monoclinic indium niobate (P2/c, #13) was studied in r2SCAN, where its hole effective mass in the Fröhlich model equals 2.2 m_0 and its Fröhlich effective mass for electrons equals 1.3 m_0.